Computed values

HSE06 gives a vacant S site (Va_{S}) in Ag2HgGeSeS3 [No. 8] (4b (0.37, 0.28, 0.25)) (remark: further charges may be stable) a (2+/0) level relative to the valence band maximum of 0.59 eV and a (2+/0) level's depth below the conduction band minimum of 0.46 eV.

optB88-vdW predicts that HgGaBr4 [No. 2] (external pressure of 6 GPa) has a lowest ω_opt(Γ) (< 0 if imaginary) of 20.34 cm-1.

r2SCAN predicts that Sr2AuAl6Si4 [R-3m] has a D(E_F) of 0.13 per eV per atom.

r2SCAN gives LaFe2Ge2 [No. 139] an absorptive part ε_2 of the interband dielectric function averaged from 800 to 2500 nm of 26.

r2SCAN+rVV10 shifted to the HSE06 gap predicts that Rb2Ba3Br8 [No. 12] has a refractive index n at 589 nm for polarisation normal to (100) of 1.64, a refractive index at 589 nm for light polarized along c of 1.65 and a refractive index along the b axis at 589 nm of 1.65.

r2SCAN+rVV10 predicts that Cs3PaU2Se6 [No. 12] has a U 5f orbital occupancy per atom of 3.1, a mean energy of the filled uranium 5f states measured from the Fermi level of -0.95 eV, a Se 4p orbital occupancy per atom of 4.7 and a mean energy of the filled selenium 4p states measured from the Fermi level of -3.80 eV.

r2SCAN predicts that a thin (110)-oriented layer of Sc4RhGa3 (with a thickness of about 9 Å) has an electronic DOS in a window of about ±0.2 eV centered on the Fermi energy of 0.677 states/eV per atom.

HSE06 gives Mg3BN3 [No. 123] (ε_biax = +2% in the (001) plane) a calculated E_gap of 1.04 eV.

HSE06 gives LiSb3O8 [No. 14] a calculated E_g^dir of 3.114 eV.

r2SCAN+U gives FeTcF6 [No. 2] a local magnetic moment on Fe of 3.48 Bohr magnetons and a local magnetic moment on Tc of -1.71 Bohr magnetons.

r2SCAN gives MgZr2Ni2 [No. 127] an average Mg Bader charge of 1.42 e, an average Zr Bader charge of 1.23 e and an average Ni Bader charge of -1.94 e.

PBEsol gives BaB2ZrO6 [R-3] a lowest ω_opt(Γ) (< 0 if imaginary) of 72.10 cm-1, an average high-frequency dielectric constant of 3.544, a static refractive index n(0) averaged over directions of 1.883 and an optical birefringence (extraordinary minus ordinary) of -0.165.

r2SCAN predicts that Ba substituting for Sr in Sr2Ag4GaSn3 [C222] (1 in 6) has an electronic DOS in a window of about ±0.4 eV centered on the Fermi energy of 0.440 states/eV per atom.

r2SCAN gives SrHfO3 [No. 148] a modulus of elasticity in shear of 54.3 GPa, a tensile modulus of 143 GPa, a negative ratio of transverse to axial strain of 0.31, a ρ of 7.05 g/cc, a hydrostatic bulk modulus of 123 GPa and a universal elastic anisotropy (A_U) of 0.70. In the lab, SrHfO3 (orthorhombic perovskite, Pnma) shows a shear modulus of 87.9 GPa (ceramic, 298 K, 91% dense, ultrasonic pulse-echo), a Young's modulus of 220 GPa (ceramic, 298 K, 91% dense, ultrasonic pulse-echo) and a density of 7.6 g/cm³.

r2SCAN+rVV10 predicts that N2S3Cl2 [No. 4] has an effective mass of electrons of 1.60 m₀.

r2SCAN predicts that AgTaF6 [P-31c] has a low-frequency dielectric constant of 5.9.